Simulation summary

r2SCAN+U gives NbO6TaV (space group P-31c) a net moment of 0.00 μB per atom.